Calculated properties

Rb2 S3 Se1 Y2 [P3m1] | r2SCAN+rVV10 | average Bader charge of Rb: 0.79 e | average Bader charge of Y: 2.02 e | average Bader charge of Se: -1.37 e | average Bader charge of S: -1.42 e
RuAg2Zn5 [I4/mmm] | r2SCAN | formation energy: -0.09 eV atom⁻¹
AlPSe2S2 [P222] | r2SCAN and r2SCAN+rVV10 | high-frequency dielectric constant: 4.28 | ε_ionic: 1.13 | n: 2.07 | birefringence δ: 0.127 | R (below E_g): 0.121 | high-frequency polarizability α_∞: 20.2 Å³ per formula unit
Ag4 Br5 Na1 [I4/mmm] | PBEsol | bulk modulus B_0: 44 GPa